Calculated properties

Q: What does rev-vdW-DF2 give for BeMnAsCl (#8)?
A: The cell volume (8 atoms) is 143.2 Å³.

Q: What does DFT (r2SCAN) give for Na₃CrH₆ (#148)?
A: The unit cell volume (hexagonal axes) is 336.0 Å³ and the number of atoms in the cell is 30.

Task: estimate the r²SCAN+D3(BJ) result for tellurium disulfide (#5).
Answer: unit cell volume 163.0 Å³ and number of formula units Z 2

Task: estimate the rVV10 result for SnPt₂STe₂Se₃ (#8) (remark: doubtful: it relaxed to a cell whose proportions differ from the given one's by over 8%).
Answer: unit-cell volume (18 atoms) 448.4 Å³

Q: What does MACE-MPA-0 (machine-learned potential) give for Zr2Ta3Si4 (P21/c)?
A: The conventional cell volume (18 atoms) is 302.7 Å³.

Q: What does DFT (r2SCAN) give for In3NbTe4 (I-43m)?
A: The volume of the conventional unit cell is 566.9 Å³ and the number of formula units Z is 2.

Task: estimate the DFT (r2SCAN) result for Co₃Al₄ (#166).
Answer: cell volume (hexagonal axes, Z = 3) 266.7 Å³

Task: estimate the vdW-DF3-opt2 result for Zn₃Si₂GeP₆ (#5).
Answer: volume of the conventional unit cell 462.8 Å³, number of formula units Z 2 and volume per atom 19.28 Å³

Task: estimate the PET-OMAD-S (machine-learned potential) result for MoW₂Ge₃Si₃ (#38).
Answer: cell volume V 507.7 Å³, number of formula units Z 4 and volume per atom 14.10 Å³

Q: What does DFT (r2SCAN) give for Ba24Bi15TaO64 (R3m)?
A: The unit cell volume (hexagonal axes) is 5775 Å³, the number of atoms in the cell is 312 and the volume per atom is 18.51 Å³.

Task: estimate the vdW-DF3-opt2 result for B2 HfRu.
Answer: unit cell volume (Z = 1) 33.40 Å³

Task: estimate the DFT (LDA) result for SrNi₂Cd (#166).
Answer: cell volume V (hexagonal axes, 12 atoms) 240.8 Å³